First-principles data

Compound & Symmetry & Method & Result \\
\hline
copper cadmium titanium oxide (Cu$_3$CdTi$_4$O$_{12}$) & Im$\bar{3}$ & HSE & conventional cell volume 400.8 Å³; number of formula units Z 2 \\
Hf2SnSiO8 & I-4m2 & MACE-MPA-0 (machine-learned potential) & conventional cell volume 294.6 Å³; number of formula units Z 2 \\
AlIn$_5$As$_2$Sb$_4$ & P3m1 & SCAN+rVV10 & conventional cell volume (Z = 1) 375.5 Å³ \\
sodium iron oxide (Na$_2$Fe$_5$O$_8$) & P2/m & r²SCAN & conventional cell volume (Z = 1) 157.7 Å³; volume per atom 10.51 Å³ \\